First-principles data

r²SCAN+rVV10 predicts that TlAgZn2Cl6 (C2/c) has a size of the Zn NMR quadrupolar coupling C_Q of 8.53 MHz and a Zn NQR frequency ν_NQR (highest line) of 2.42 MHz.
LDA predicts that rhombohedral BiAlO₃ (R-3) has a calculated minimum vertical band gap of 3.106 eV.
r²SCAN gives V7S8 (P-1) a root-mean-square displacement of V along one axis at 298 K of 0.075 Å and a root-mean-square displacement of S along one axis at 298 K of 0.073 Å.
r²SCAN predicts that rhombohedral Mn₂Co₄GaSi (R-3m) has a real permittivity ε′ at 633 nm of 11 and an imaginary part of the dielectric function at 633 nm of 14.
r²SCAN gives Co3PtNi2Cu2Al8 (I4mm) a magnetic moment per atom of 0.1 μB/atom.
r²SCAN+rVV10 predicts that monoclinic PrSCl (P2₁/c) has a ⟨V_Bader⟩(Pr) of 19.7 Å³, a ⟨V_Bader⟩(S) of 31.0 Å³ and a ⟨V_Bader⟩(Cl) of 31.8 Å³.
r²SCAN gives Li3Ce3NpS8 (R-3m) an E above hull of 52 meV/atom, a crystal binding energy relative to isolated atoms of 4.99 eV atom⁻¹ and a density of 4.33 g/cm³.
r²SCAN + SOC gives rock-salt ScP (Fm-3m) (remark: The undoped crystal's own electrons and holes change the coefficient by 10 μV/K or more up to 10²¹ per cm³ at 300 K, up to 10²¹ at 600 K and up to 10²¹ at 900 K, and the second set's often at heavier doping and lower temperature too. Those values, of which some even have their sign reversed, hang on the overlap, and on giving electrons and holes the same relaxation time. r2SCAN can close a real gap. HSE06 gives these bands no gap) an intrinsic carrier conc. (T = 300 K) of 7.1e+20 per cm³, an intrinsic carrier conc. (T = 600 K) of 7.3e+20 per cm³ and an intrinsic carrier conc. (T = 900 K) of 7.7e+20 per cm³.
r²SCAN+U+rVV10 gives triclinic C₆H₂₀CuNiO₁₆ (P-1) a d ln μ/d ln V of the magnetic moment μ of 0.02 and a bulk modulus of 24.6 GPa.
r²SCAN+rVV10 predicts that orthorhombic CsYCoSe₃ (Cmcm) has an E above hull of 0.0 meV/atom, a crystal binding energy relative to isolated atoms of 4.51 eV atom⁻¹ and a density of 4.90 g/cm³.
r²SCAN predicts that orthorhombic BaCu₆Ge₂S₈ (Pbcm) has a formation energy from the elements of -0.6 eV atom⁻¹.
PET-MAD-S 1.6 (machine-learned potential) gives tetragonal TiSnO₄ (I4₁/amd) a frequency of the lowest Γ-point optical mode (negative values denote imaginary frequencies) of -131.9 cm⁻¹.